Computed values

Calculations on BeIBr (Cmmm) (temperature: 300, carriers: holes, doping: 19) with derived from HSE06 and from r²SCAN's bands with HSE06's correction to the gap (with spin-orbit coupling) yield a theoretical band gap including spin-orbit coupling of 4.95 eV.
With derived from HSE06+D3 and from r²SCAN's bands fitted to HSE06's (with spin-orbit coupling), we obtain for Li2Zn2Se3 (lithium zinc selenide) (R-3m) (temperature: 300, bands: hse06, carriers: holes, doping: 19) a theoretical band gap including spin-orbit coupling of 2.37 eV.